## Sr$_2$PdAu$_7$ (space group No. 115)
r²SCAN results
density of electronic states at ε$_F$: 0.20 per eV per atom

## La$_6$As$_5$S (space group No. 12)
r2SCAN+rVV10 results
density of electronic states at ε$_F$: 0.21 per eV per atom